DFT results

Formula	Symmetry	Functional	Reflectivity at 450 nm [%]	Reflectivity at 550 nm [%]	Reflectivity at 633 nm [%]	Reflectivity at 650 nm [%]
cubic Hf-Ni-Pd-Zn compound HfNiPdZn	#216	DFT-r2SCAN	39	40	41	42